[PBEsol+DMFT at 600 K] BiCoO3 in Pnma: magnetic ions' share of the states at the poorer edge of that gap = 47 %
[PBEsol+DMFT at 600 K] spinel CoCr2O4, double counting: following, bands: pbesol, kelvin: 600: magnetic ions' share of the states at the poorer edge of that gap = 68 %